DFT results

In on the S site (InS) in spinel magnesium thioindate was studied in DD-RSH-CAM, where its E(3-/2-) - E_VBM equals 3.23 eV and its E_CBM - E(3-/2-) equals 0.09 eV.
Co₂YLuC₂ (space group P4₂/mcm, No. 132) was studied in r2SCAN, where its ΔE_f equals -0.38 eV atom⁻¹.
O vacancy in BaY4Si5O17 (space group P21/m) (site 2a at 0 0 0, in the growth that favours it most) was studied in r2SCAN with HSE06 band edges (remark: further charges may be stable), where its formation energy E_f of the defect with charge +2 for a Fermi level at the top of the valence band equals -6.70 eV and its formation energy E_f of the defect with charge 0 for a Fermi level at the top of the valence band equals 1.11 eV.
Ba₃TeS₂ (space group Immm, No. 71) was studied in r2SCAN+rVV10, where its CBM effective mass equals 0.45 m₀.
Within r2SCAN+rVV10, Tl₂NaPS₄ (space group I4̄2m, No. 121) is found to have an energy spacing of the two uppermost valence bands of 0.30 eV.
Within r2SCAN, Fe₃Ti₂ (space group I4/mmm, No. 139) is found to have a CIE L* of 76, a CIELAB a* of 0.00, a color parameter b* of 0.00 and a chroma (C*_ab) of 1.
PdSr (space group Cmcm, No. 63) was studied in r2SCAN + spin-orbit coupling (remark: The undoped crystal's own electrons and holes change the coefficient by 10 μV/K or more up to 10²¹ per cm³ at 300 K, up to 10²¹ at 600 K and up to 10²¹ at 900 K, and the second set's often at heavier doping and lower temperature too. Those values, of which some even have their sign reversed, hang on the overlap, and on giving electrons and holes the same relaxation time), where its σ_aa/τ at zero doping and T = 300 K equals 65 ×10¹⁸ per Ω m s, its σ_aa/τ at zero doping and T = 600 K equals 70 ×10¹⁸ per Ω m s, its σ_aa/τ at zero doping and T = 900 K equals 77 ×10¹⁸ per Ω m s, its σ_b/τ (undoped, 300 K) equals 63 ×10¹⁸ per Ω m s, its σ_b/τ (undoped, 600 K) equals 76 ×10¹⁸ per Ω m s and its σ_b/τ (undoped, 900 K) equals 92 ×10¹⁸ per Ω m s.
Ag3Mn3TiS8 (space group R-3m) was studied in r2SCAN, where its intraband plasma frequency equals 1.94 eV, its v_F,rms equals 3.43 ×10⁵ m/s, its resistivity–mean free path product (ρλ) equals 51.0 ×10⁻¹⁶ Ω m², its lowest plasma frequency ω_p equals 1.65 eV, its ω_p,max equals 2.07 eV and its product of resistivity and electron mean free path along the most favourable axis equals 46.1 ×10⁻¹⁶ Ω m².
α-dysprosium pyrosilicate was studied in r2SCAN, where its elastic constant C11 equals 255 GPa, its elastic constant C12 equals 85.0 GPa, its elastic constant C13 equals 114 GPa, its elastic constant C22 equals 279 GPa, its elastic constant C23 equals 69.5 GPa and its elastic constant C33 equals 223 GPa.
Ti3Ta3Mn6Ge5Si (space group Amm2) was studied in r2SCAN, where its bulk modulus equals 144 GPa.
Within r2SCAN+rVV10 with HSE06 band edges, P4/mmm Sr2Nb5O9(001) on P42/mnm GeO2(100) (remark: this method failed a lab check: a barrier's change between two metals on one substrate) is found to have an n-type SBH of 0.68 eV and a p-type SBH of 3.07 eV.
HgRb₂F₄ (space group I4/mmm, No. 139) was studied in r2SCAN, where its main Raman peak position equals 335 cm⁻¹, its percent area of the most intense Raman band equals 89, its scattering efficiency of the most intense Raman band equals 94 ×10⁻⁹ per cm per sr, its total Raman scattering efficiency S equals 110 ×10⁻⁹ per cm per sr and its average electronic contribution to the dielectric constant equals 2.37.
W₃NbS₇Se (space group P3m1, No. 156) was studied in optB88-vdW, where its density of electronic states g(E) within roughly 0.4 eV on either side of the Fermi level equals 0.210 states/eV per atom.
Within PET-OMat-S (machine-learned potential), CuAu-ordered AlGaAs₂ (space group P4̄m2, No. 115) ((100)-plane biaxial strain: -1.5%) is found to have a volume per atom of 23.2 Å3/atom.
Within r2SCAN, NiMgGe₃ (space group Cmmm, No. 65) is found to have an intraband plasma frequency of 4.78 eV, a v_F,rms of 7.63 ×10⁵ m/s, a resistivity–mean free path product (ρλ) of 17.6 ×10⁻¹⁶ Ω m², a lowest plasma frequency ω_p of 2.46 eV, an ω_p,max of 5.93 eV and a product of resistivity and electron mean free path along the most favourable axis of 12.0 ×10⁻¹⁶ Ω m².
Within HSE06, SrLiBS₃ (space group Pnma, No. 62) is found to have a calculated minimum direct band gap of 3.46 eV and a calculated electronic band gap E_g with SOC included of 3.42 eV.
Within r2SCAN, IrMn₂Si (space group I4̄m2, No. 119) is found to have an unscreened intraband plasma energy of 2.24 eV, a lowest plasmon excitation energy of 18.93 eV, a solar absorptance of an opaque sample of 46 %, a visible transmittance T_vis at a film thickness of 10 nm of 18 % and an average imaginary part of the interband relative permittivity (800–2500 nm) of 33.
Within r2SCAN, glassy Si₂₆.₂Y₇.₇Al₄.₆O₄₂.₄N₁₉ (remark: a learned potential made the glass) is found to have a formation energy E_f of -2.469 eV atom⁻¹.
Ir₉HfSc₂ (space group P4/mmm, No. 123) was studied in r2SCAN, where its unscreened intraband plasma energy equals 5.86 eV, its minimum Drude plasma frequency over polarization directions equals 5.66 eV, its lowest plasmon excitation energy equals 13.32 eV, its −ε_1/ε_2 at 633 nm equals 0.22, its solar absorptance of an opaque sample equals 34 % and its visible transmittance T_vis at a film thickness of 10 nm equals 19 %.
Within r2SCAN+rVV10 with HSE06 band edges, Fm3̄m HfN(100) on Fm3̄m Li₂Se(110) (remark: this method failed a lab check: a barrier's change between two metals on one substrate) is found to have an n-type SBH of 0.697 eV and a p-type SBH of 2.98 eV.
NiFe₃Sn₂P₆O₂₄ (space group R3, No. 146) was studied in r2SCAN+U, where its V_zz(Ni) equals 0.65 ×10²¹ V/m², its nickel electric field gradient (EFG) asymmetry parameter equals 0.00, its magnitude of e²qQ/h at the Ni site equals 2.56 MHz and its max. NQR freq. (Ni) equals 1.28 MHz.
Mg₂H₃F (space group Cmcm, No. 63) was studied in r2SCAN, where its volume per atom equals 10.3 Å3/atom.
Pd₃LaSi (space group P4mm, No. 99) was studied in r2SCAN, where its ε″ (interband, 3 eV) equals 12 and its ε″ (interband, 5 eV) equals 6.4.
Within r2SCAN, PdMgBaGe₂ (space group I4̄m2, No. 119) is found to have a barium 5d density of states at the Fermi energy per eV per barium atom of 0.36, a palladium 4d density of states at the Fermi energy per eV per palladium atom of 0.29, a germanium 4s density of states at the Fermi energy per eV per germanium atom of 0.038 and a germanium 4p density of states at the Fermi energy per eV per germanium atom of 0.50.
Cs6Au3H2Br (space group C2/m) was studied in r2SCAN+rVV10, where its V_zz(H) equals 0.017 ×10²¹ V/m², its hydrogen electric field gradient (EFG) asymmetry parameter equals 0.87, its magnitude of e²qQ/h at the H site equals 0.0012 MHz, its max. NQR freq. (H) equals 0.0011 MHz, its V_zz(Br) equals 1.22 ×10²¹ V/m² and its bromine electric field gradient (EFG) asymmetry parameter equals 0.37.
Within r2SCAN, Al₂NbTiHf₂ (space group P4̄m2, No. 115) (remark: the magnetic order is undecided) is found to have a total magnetic moment per atom of 0.00 μB per atom.
Hg₃MgSe₄ (space group P4̄3m, No. 215) was studied in r2SCAN+rVV10 with HSE06 band edges, where its p-type pinning energy E_pin(p) − E_VBM equals 0.05 eV and its n-type Fermi-level limit below the conduction band edge equals -0.62 eV.
Within r2SCAN with HSE06 band edges, F on O's site in tetragonal YNbO4 (space group I41/a) is found to have a number of unpaired electrons (q = +1) of 0.00, a number of unpaired electrons (q = 0) of 1 and a number of unpaired electrons (q = -1) of 0.00.
When SnSe2 (P-3m1) is measured, the band gap is 1.0 eV. Within SCAN, CdI2-type tin(IV) selenide is found to have a calculated band gap of 0.92 eV.
Ta₂KTe₄ (space group C2/m, No. 12) was studied in r2SCAN+rVV10, where its number of electrons in occupied 3p states per K atom equals 6.0, its occupied K 3p band center relative to the Fermi level equals -14.73 eV, its number of electrons in occupied 5d states per Ta atom equals 4.1, its occupied Ta 5d band center relative to the Fermi level equals -2.09 eV, its number of electrons in occupied 5s states per Te atom equals 1.8 and its occupied Te 5s band center relative to the Fermi level equals -11.17 eV.
BiLuSr₂O₆ (space group P2₁/c, No. 14) was studied in r2SCAN, where its ε(0) equals 18.4.
F on the O site (FO) in ZrCa₂O₄ (space group Pbam, No. 55) (Wyck. 4h, x/a = 0.14, y/b = 0.81, z/c = 0.5) was studied in r2SCAN with HSE06 band edges (remark: further charges may be stable), where its zero-phonon line for hole capture in charge state 0 equals 4.83 eV, its reorganization energy for hole capture by the q = 0 defect equals 1.03 eV, its mean phonon energy ħω for hole capture at q = 0 equals 65 meV, its lower bound on the electron–phonon coupling strength (Huang–Rhys S) for hole capture at defect charge 0 equals 15.8, its classical barrier for nonradiative hole capture in charge state 0 equals 3.52 eV and its peak photon energy emitted if hole capture by the 0 charge state is radiative equals 3.80 eV.